Simulation summary

## cubic Sc4CO3 (Pm-3m, no. 221)
r²SCAN results
absorptive part ε2 of the interband dielectric function averaged from 800 to 2500 nm: 11

## tetragonal Al2ZrSc (P4/mmm, no. 123)
r²SCAN results
absorptive part ε2 of the interband dielectric function averaged from 800 to 2500 nm: 27